{"compound": "B4Ca2Co3Ir2", "space_group": "Fmmm, No. 69", "method": "r2SCAN", "calcium electric field gradient (Vzz) [×10²¹ V/m²]": -3.25, "EFG asymmetry parameter η at the Ca site": 0.62, "Ca quadrupolar coupling constant CQ (absolute value) [MHz]": 3.20, "maximum calcium nuclear quadrupole resonance (NQR) frequency [MHz]": 0.659, "boron electric field gradient (Vzz) [×10²¹ V/m²]": 0.73, "EFG asymmetry parameter η at the B site": 0.49}
{"compound": "O30Ti19", "space_group": "P1, No. 1", "method": "r²SCAN+U", "hole mass along the a-axis [m_0]": 6.5}
{"compound": "Hf2O5Se2Y2", "space_group": "I4/mmm, No. 139", "system": "n-type carriers", "method": "r²SCAN + spin-orbit coupling", "thermopower at 600 K for a doping level of 1e+18 cm⁻³ [μV K⁻¹]": -640, "thermopower at 600 K for a doping level of 1e+19 cm⁻³ [μV K⁻¹]": -442, "thermopower at 600 K for a doping level of 1e+20 cm⁻³ [μV K⁻¹]": -246, "thermopower at 600 K for a doping level of 1e+21 cm⁻³ [μV K⁻¹]": -69}
{"compound": "Sr4BiO7", "space_group": "P21", "system": "at 300 K", "method": "r2SCAN", "lattice contribution to the thermal conductivity along a within one grain of size 100 nm [W/mK]": 1.3, "grain-interior phonon thermal conductivity parallel to b at 100 nm grain size [W/mK]": 1.1, "c-axis κph within one 100 nm crystallite [W/mK]": 1.3}
{"compound": "AsHf2Se2 (0001)", "space_group": "R-3m, No. 166", "system": "terminated by Se over Hf", "method": "r²SCAN+rVV10", "surface energy per unit area [J m-2]": 0.2}
{"compound": "LaPoBr", "space_group": "Pnma", "method": "r²SCAN+rVV10", "distance to the convex hull [meV/atom]": 0.0, "energy of cohesion [eV/atom]": 4.63, "crystallographic density Dx [g/cc]": 7.52, "ΔEf with SOC [eV/atom]": -1.848}
{"compound": "Al9CaMn", "space_group": "P6_3/mmc, No. 194", "method": "r2SCAN", "remark": "metallic, and in good metals electrons carry most of the heat", "Pugh ratio (K/G)": 3.91, "longitudinal acoustic velocity [km/s]": 5.91, "transverse speed of sound [km/s]": 2.58, "average sound velocity [km/s]": 2.91, "Debye temperature TD [K]": 332, "minimum lattice thermal conductivity κ_min [W/mK]": 0.90}
{"compound": "manganese disulfate (Mn(SO4)2)", "space_group": "C2/m, No. 12", "system": "(110) facet, terminated by O over O and S, from the bulk band edges", "method": "r²SCAN+U+rVV10", "E_vac − E_VBM [eV]": 9.2}